Calculated properties

Formula, Space group, Functional, Result
ScAl₃N₄, #12, MACE-MPA-0 (machine-learned potential), unit cell volume 344.9 Å³; number of atoms in the cell 32
Sn₄SiCGe₄, #1, PET-OMAD-S (machine-learned potential), volume of the unit cell (10 atoms) 237.0 Å³
cinnabar-type HgSe, P3221, PBEsol, cell volume V (6 atoms) 152.5 Å³
FeScF₆, #148, r2SCANh, "cell volume V (hexagonal axes, Z = 3) 336.3 Å³"
LaBiO₂Se, #107, PBEsol, conventional cell volume 189.4 Å³; number of formula units Z 2; volume per atom 18.94 Å³
CoRuPd4Al6, I4/mmm, MACE-MPA-0 (machine-learned potential), unit cell volume 331.2 Å³; number of atoms in the cell 24
Ag₅CuIn₂, #25, PBE, cell volume 146.1 Å³; number of formula units Z 1; volume per atom 18.26 Å³
MgHfPd₂, #225, r2SCAN-L, cell volume (16 atoms) 273.4 Å³